Computed values

According to r2SCAN+rVV10, C<sub>4</sub>H<sub>4</sub>Mo<sub>2</sub>N<sub>2</sub>O<sub>6</sub> (Pbca, No. 61) has a quadrupole coupling size (N) of 4.10 MHz and a highest NQR line (N) of 3.52 MHz.